formula & space group & theory & anisotropy factor κ_lat(max)/κ_lat(min) at T = 300 K from the BTE with the r2SCAN meta-GGA & lattice thermal conductivity along the least conductive direction at 300 K (BTE, r2SCAN) [W/(m·K)] & mean relative phonon linewidth at 300 K (r2SCAN) [%] & directionally averaged lattice thermal conductivity κ_L at 300 K from the r2SCAN phonon BTE [W/(m·K)] \\
\hline
Cu2MgSiS4 & I-42m & Boltzmann equation in r²SCAN & 1.25 & 5.05 & 2.7 & 5.90 \\